First-principles data

| formula | symmetry | method | remark | total spin moment [μB per formula unit] |
|---|---|---|---|---|
| SiTc2V | P4/mmm, #123 | DFT (PBEsol) | - | 0.00 |
| IrO6PRb | P312, #149 | OFR2 | another spin order may be lower | 1.22 |
| AlFeN4ScV | Cm, #8 | r2SCAN meta-GGA | - | 0.00 |
| NbTa5Ti2 | I4/mmm, #139 | r2SCAN meta-GGA | - | 0.00 |
| LaAg2ZnF8 | P-1 | r2SCAN meta-GGA | - | 1.00 |
| FePd6Sc | P4/mmm, #123 | r2SCAN meta-GGA | - | 4.4 |
| Ga2Pd2Sm | I4/mmm, #139 | DFT-LDA | other calculations of this phase find no net moment | 5.97 |
| NbO6Sr2W | Fm-3m, #225 | r2SCAN+U | - | 0.00 |
| MnRh4 | I4/m, #87 | DFT (PBEsol) | not the ground state | 2.73 |
| Cd2ClP3 | C2/c, #15 | DFT (PBE) | - | 0.00 |
| CrO6PtY | P-31c, #163 | r2SCAN meta-GGA | - | 1.00 |
| Mg5P2Si | Pmmn, #59 | r2SCAN+rVV10 | - | 0.00 |
| BaBr6MgRb2 | Fm-3m, #225 | r2SCAN+rVV10 | - | 0.00 |
| ErGaPd | Pnma, #62 | r2SCAN meta-GGA | 4f moments left out | 0.00 |
| Br12Co3Ti2 | Cm, #8 | r2SCAN+U+rVV10 | the magnetic order is undecided | 11.00 |
| AuCoSc2 | P4/mmm, #123 | r2SCAN meta-GGA | - | 0.00 |
| CuErO2 | P6_3/mmc, #194 | r2SCAN+U | 4f moments left out | 0.00 |
| CGdNi4 | P6/mmm, #191 | PBE+U | another spin order may be lower | 7.01 |
| MnP-type PdSn | - | r2SCAN meta-GGA | - | 0.00 |
| H4IrMg3 | C2/m, #12 | r2SCAN meta-GGA | - | 0.00 |
| Ag2Co2SnSe5 | C2 | r2SCAN meta-GGA | - | 0.00 |
| NiPt3 | P4/nmm, #129 | r2SCAN meta-GGA | another spin order may be lower | 1.27 |
| Co2B | I4/mcm | r2SCAN meta-GGA | - | 2.65 |
| Be2O2Sb | P2_1/c, #14 | r2SCAN+rVV10 | - | 0.00 |
| Mn8Si | R-3, #148 | r2SCAN meta-GGA | - | 0.00 |
| BaNi2O6Si | R-3m, #166 | r2SCAN+U | the magnetic order is undecided | 0.42 |
| CrHf2N4Ti2 | Cm, #8 | HSE03 | another spin order may be lower | 1.48 |
| AuTa2W | P4/mmm, #123 | r2SCAN meta-GGA | - | 0.00 |
| S2Se8V2Zr3 | P3m1, #156 | DFT (PBE) | another spin order may be lower | 2.17 |
| CLa3Si3Th2 | P6_3/mcm, #193 | r2SCAN meta-GGA | - | 0.00 |
| BaKLaO5Ti | P4/n, #85 | r2SCAN meta-GGA | - | 0.00 |
| FeHf2KO6 | Amm2, #38 | DFT (PBEsol) | not the ground state | 5.0 |